| Formula | Symmetry | Functional | Result |
|---|---|---|---|
| AcH4Ni | P21/m | r2SCAN meta-GGA | net magnetization 0.00 μ_B/atom |
| C12H8Br2FeN4 | Pnnm | r2SCAN+rVV10 | calculated band gap 1.09 eV |
| (10-10)-oriented CaGe8Sr3 surface | R32 | r2SCAN meta-GGA | surface formation energy 0.65 J m-2 |
| Ga6Sr | P4/mmm | r2SCAN meta-GGA | shortest Ga–Ga distance 2.45 angstrom; minimum Sr–Ga interatomic distance 3.32 angstrom |